DFT results

With PBE0, we obtain for a C dopant on a Si site neighboring an interstitial F atom (C$_{\mathrm{Si}}$–F$_{\mathrm{i}}$) in α-quartz silicon(IV) oxide (P3$_{2}$21, No. 154) (remark: C_Si–F_i(0) can rearrange into a lower defect; C_Si–F_i can rearrange into a lower defect; F_i can rearrange into a lower defect) a binding energy (positive if they attract) (C_Si(0) + F_i(0) → C_Si–F_i(0)) of 1.04 eV.
With DFT (r2SCAN), we obtain for a Be dopant on an Al site neighboring a Mg dopant on an Al site (Be$_{\mathrm{Al}}$–Mg$_{\mathrm{Al}}$) in AlN (aluminium nitride) a binding energy (positive if they attract) (Be_Al(0) + Mg_Al(0) → Be_Al–Mg_Al(0)) of 0.10 eV, a binding energy (positive if they attract) (Be_Al(0) + Mg_Al(-1) → Be_Al–Mg_Al(-1)) of 0.12 eV and a binding energy (positive if they attract) (Be_Al(-1) + Mg_Al(-1) → Be_Al–Mg_Al(-2)) of -0.55 eV.
With DFT (r2SCAN), we obtain for S on N's site next to interstitial H in BN (F-43m) (remark: S_N–H_i(+2) is lower with its parts further apart) a binding energy (positive if they attract) (S_N(+1) + H_i(+1) → S_N–H_i(+2)) of -1.16 eV.
With PBE0, we obtain for an Al dopant on a Hf site neighboring a Ta dopant on a Hf site (Al$_{\mathrm{Hf}}$–Ta$_{\mathrm{Hf}}$) in ferroelectric orthorhombic hafnium(IV) oxide a binding energy (positive if they attract) (Al_Hf(0) + Ta_Hf(+1) → Al_Hf–Ta_Hf(+1)) of 0.26 eV, a binding energy (positive if they attract) (Al_Hf(-1) + Ta_Hf(+1) → Al_Hf–Ta_Hf(0)) of 0.41 eV, a binding energy (positive if they attract) (Al_Hf(-1) + Ta_Hf(0) → Al_Hf–Ta_Hf(-1)) of 0.08 eV and a binding energy (positive if they attract) (Al_Hf(-1) + Ta_Hf(-1) → Al_Hf–Ta_Hf(-2)) of -0.09 eV.
With hybrid DFT (HSE06), we obtain for a Mg dopant on a Si site neighboring a Mg dopant on a Si site (Mg$_{\mathrm{Si}}$–Mg$_{\mathrm{Si}}$) in 4H-carborundum (remark: Mg_Si–Mg_Si can rearrange into a lower defect) a binding energy (positive if they attract) (Mg_Si(0) + Mg_Si(+1) → Mg_Si–Mg_Si(+1)) of 0.08 eV, a binding energy (positive if they attract) (Mg_Si(0) + Mg_Si(0) → Mg_Si–Mg_Si(0)) of 0.14 eV, a binding energy (positive if they attract) (Mg_Si(-1) + Mg_Si(0) → Mg_Si–Mg_Si(-1)) of 0.17 eV, a binding energy (positive if they attract) (Mg_Si(-1) + Mg_Si(-1) → Mg_Si–Mg_Si(-2)) of -0.20 eV and a binding energy (positive if they attract) (Mg_Si(-2) + Mg_Si(-1) → Mg_Si–Mg_Si(-3)) of -0.48 eV.
With PBE0, we obtain for a S dopant on an O site neighboring a Ti dopant on a Ga site (S$_{\mathrm{O}}$–Ti$_{\mathrm{Ga}}$) in beta-gallium sesquioxide (C2/m, No. 12) a binding energy (positive if they attract) (S_O(+2) + Ti_Ga(+1) → S_O–Ti_Ga(+3)) of -0.85 eV, a binding energy (positive if they attract) (S_O(0) + Ti_Ga(+1) → S_O–Ti_Ga(+1)) of -0.33 eV and a binding energy (positive if they attract) (S_O(0) + Ti_Ga(0) → S_O–Ti_Ga(0)) of -0.18 eV.
With PBE0, we obtain for a N dopant on an O site neighboring a Si dopant on an Al site (N$_{\mathrm{O}}$–Si$_{\mathrm{Al}}$) in rhombohedral perovskite lanthanum aluminium oxide (remark: N_O–Si_Al(+5) may not be converged) a binding energy (positive if they attract) (N_O(+4) + Si_Al(+1) → N_O–Si_Al(+5)) of -0.23 eV.
With DFT (r2SCAN), we obtain for Ge on C's site next to N on C's site in C (Fd-3m) a binding energy (positive if they attract) (Ge_C(0) + N_C(+1) → Ge_C–N_C(+1)) of 1.15 eV, a binding energy (positive if they attract) (Ge_C(0) + N_C(0) → Ge_C–N_C(0)) of 1.01 eV and a binding energy (positive if they attract) (Ge_C(0) + N_C(-1) → Ge_C–N_C(-1)) of 1.22 eV.
Calculations on an interstitial H atom neighboring an interstitial H atom (H$_{\mathrm{i}}$–H$_{\mathrm{i}}$) in orthorhombic Si$_{2}$N$_{2}$O (disilicon dinitride oxide) (Cmc2$_{1}$, No. 36) with hybrid DFT (HSE06) yield a binding energy (positive if they attract) (Fermi level at the valence band's top) of -0.83 eV, a binding energy (positive if they attract) (Fermi level at mid-gap) of 2.25 eV and a binding energy (positive if they attract) (between neutral defects) of 4.47 eV.
With hybrid DFT (HSE06), we obtain for a Ti dopant on a Si site neighboring an interstitial H atom (Ti$_{\mathrm{Si}}$–H$_{\mathrm{i}}$) in β-trisilicon tetranitride (remark: some electrons of Ti_Si–H_i(-3) may be the host's own) a binding energy (positive if they attract) (Fermi level at the conduction band's bottom) of -0.28 eV.
Calculations on a F dopant on an O site neighboring a Zn dopant on a Sn site (F$_{\mathrm{O}}$–Zn$_{\mathrm{Sn}}$) in rutile tin(IV) oxide (P4$_{2}$/mnm, No. 136) with hybrid DFT (HSE06) yield a binding energy (positive if they attract) (Fermi level at mid-gap) of 1.46 eV, a binding energy (positive if they attract) (Fermi level at the conduction band's bottom) of 1.46 eV and a binding energy (positive if they attract) (between neutral defects) of 3.06 eV.
Calculations on a Hf dopant on a Zr site neighboring a Sc dopant on a Zr site (Hf$_{\mathrm{Zr}}$–Sc$_{\mathrm{Zr}}$) in m-zirconium(IV) oxide with PBE0 yield a binding energy (positive if they attract) (Hf_Zr(0) + Sc_Zr(0) → Hf_Zr–Sc_Zr(0)) of 0.01 eV and a binding energy (positive if they attract) (Hf_Zr(0) + Sc_Zr(-1) → Hf_Zr–Sc_Zr(-1)) of 0.01 eV.
Calculations on In on Ga's site next to O on As's site in zinc-blende GaAs (F-43m) with hybrid DFT (HSE06) (remark: the host may rearrange around O_As(-1)) yield a binding energy (positive if they attract) (Fermi level at the conduction band's bottom) of 0.54 eV.
Calculations on an In dopant on a Ga site neighboring a Mg dopant on a Ga site (In$_{\mathrm{Ga}}$–Mg$_{\mathrm{Ga}}$) in GaN (gallium mononitride) with DFT (r2SCAN) yield a binding energy (positive if they attract) (In_Ga(0) + Mg_Ga(-1) → In_Ga–Mg_Ga(-1)) of -0.02 eV.
With hybrid DFT (HSE06), we obtain for a Mg dopant on a Hf site neighboring a Mg dopant on a Hf site (Mg$_{\mathrm{Hf}}$–Mg$_{\mathrm{Hf}}$) in HfZrO$_{4}$ (hafnium zirconate) (Pc, No. 7) (compositionally ordered alloy) (remark: the host may rearrange around Mg_Hf–Mg_Hf(0); the host may rearrange around Mg_Hf(0)) a binding energy (positive if they attract) (between neutral defects) of 1.95 eV.
Calculations on a Mg dopant on an In site neighboring an In vacancy defect (Mg$_{\mathrm{In}}$–Vac$_{\mathrm{In}}$) in cubic diindium trioxide with DFT (r2SCAN) (remark: Mg_In–v_In(+2) can rearrange into a lower defect; the host may rearrange around Mg_In–v_In(+2); v_In(+2) can rearrange into a lower defect; the host may rearrange around v_In(+2)) yield a binding energy (positive if they attract) (Mg_In(0) + v_In(+2) → Mg_In–v_In(+2)) of 0.90 eV.
With hybrid DFT (HSE06), we obtain for a Be dopant on a Ga site neighboring a Te dopant on an As site (Be$_{\mathrm{Ga}}$–Te$_{\mathrm{As}}$) in CuAu-I ordered InGaAs$_{2}$ (compositionally ordered alloy) a binding energy (positive if they attract) (Fermi level at the valence band's top) of 0.44 eV, a binding energy (positive if they attract) (Fermi level at mid-gap) of 0.44 eV, a binding energy (positive if they attract) (Fermi level at the conduction band's bottom) of 0.44 eV and a binding energy (positive if they attract) (between neutral defects) of 1.07 eV.
With DFT (r2SCAN), we obtain for a Cl dopant on an O site neighboring an O vacancy defect (Cl$_{\mathrm{O}}$–Vac$_{\mathrm{O}}$) in α-aluminum(III) oxide (R$\bar{3}$c, No. 167) (remark: the host may rearrange around Cl_O–v_O(-2); a lower state of Cl_O–v_O(-2) may be missing; the host may rearrange around Cl_O(-1)) a binding energy (positive if they attract) (Cl_O(-1) + v_O(-1) → Cl_O–v_O(-2)) of 2.20 eV.
Calculations on a Hf dopant on an In site neighboring an interstitial H atom (Hf$_{\mathrm{In}}$–H$_{\mathrm{i}}$) in monoclinic InGaZnO$_{4}$ (indium gallium zinc oxide) (P2/m, No. 10) (compositionally ordered alloy) with hybrid DFT (HSE06) yield a binding energy (positive if they attract) (Hf_In(+1) + H_i(+1) → Hf_In–H_i(+2)) of -0.04 eV.
Calculations on a Si dopant on a La site neighboring a Zr dopant on a La site (Si$_{\mathrm{La}}$–Zr$_{\mathrm{La}}$) in hexagonal lanthanum sesquioxide (P$\bar{3}$m1, No. 164) with DFT (r2SCAN) (remark: the host may rearrange around Si_La–Zr_La(-2)) yield a binding energy (positive if they attract) (Si_La(-1) + Zr_La(-1) → Si_La–Zr_La(-2)) of 0.71 eV.
With DFT (r2SCAN), we obtain for a P dopant on a Ge site neighboring a Sn dopant on a Ge site (P$_{\mathrm{Ge}}$–Sn$_{\mathrm{Ge}}$) in zinc-blende SiGe (F$\bar{4}$3m, No. 216) (compositionally ordered alloy) (remark: P_Ge–Sn_Ge(+1) can rearrange into a lower defect; Sn_Ge(0) can rearrange into a lower defect) a binding energy (positive if they attract) (P_Ge(+1) + Sn_Ge(0) → P_Ge–Sn_Ge(+1)) of 0.02 eV.
Calculations on a Be dopant on a Ga site neighboring a Si dopant on a Sb site (Be$_{\mathrm{Ga}}$–Si$_{\mathrm{Sb}}$) in GaSb (gallium(III) antimonide) with hybrid DFT (HSE06) yield a binding energy (positive if they attract) (Be_Ga(-1) + Si_Sb(-1) → Be_Ga–Si_Sb(-2)) of -0.50 eV.
Calculations on a substitutional Sn atom neighboring a substitutional Sn atom (Sn$_{\mathrm{Ge}}$–Sn$_{\mathrm{Ge}}$) in Ge (germanium) with hybrid DFT (HSE06) yield a binding energy (positive if they attract) (Sn_Ge(0) + Sn_Ge(0) → Sn_Ge–Sn_Ge(0)) of -0.10 eV.
With PBE0, we obtain for a Mg dopant on a Zn site neighboring a N dopant on an O site (Mg$_{\mathrm{Zn}}$–N$_{\mathrm{O}}$) in ZnO (zinc monoxide) (remark: the host may rearrange around Mg_Zn–N_O(+3); the host may rearrange around N_O(+3)) a binding energy (positive if they attract) (Mg_Zn(0) + N_O(+3) → Mg_Zn–N_O(+3)) of -0.19 eV.
With PBE0, we obtain for Ca on Y's site next to N on O's site in cubic Y2O3 (Ia-3) (remark: the host may rearrange around Ca_Y–N_O(+5); Ca_Y–N_O(+5) may not be converged; the host may rearrange around Ca_Y(+1)) a binding energy (positive if they attract) (Ca_Y(+1) + N_O(+4) → Ca_Y–N_O(+5)) of 1.27 eV.
Calculations on a N dopant on a Se site neighboring a Zn vacancy defect (N$_{\mathrm{Se}}$–Vac$_{\mathrm{Zn}}$) in ZnSe (zinc monoselenide) with hybrid DFT (HSE06) (remark: N_Se–v_Zn can rearrange into a lower defect) yield a binding energy (positive if they attract) (N_Se(-1) + v_Zn(-1) → N_Se–v_Zn(-2)) of 0.10 eV and a binding energy (positive if they attract) (N_Se(-1) + v_Zn(-2) → N_Se–v_Zn(-3)) of -1.61 eV.
Calculations on an Al dopant on a Zn site neighboring a P dopant on a Te site (Al$_{\mathrm{Zn}}$–P$_{\mathrm{Te}}$) in ZnTe (zinc telluride) with hybrid DFT (HSE06) yield a binding energy (positive if they attract) (Al_Zn(+1) + P_Te(-1) → Al_Zn–P_Te(0)) of 0.61 eV.
With hybrid DFT (HSE06), we obtain for a Zn dopant on an In site neighboring a Zn dopant on an In site (Zn$_{\mathrm{In}}$–Zn$_{\mathrm{In}}$) in InP (indium monophosphide) a binding energy (positive if they attract) (Zn_In(-1) + Zn_In(-1) → Zn_In–Zn_In(-2)) of -0.31 eV.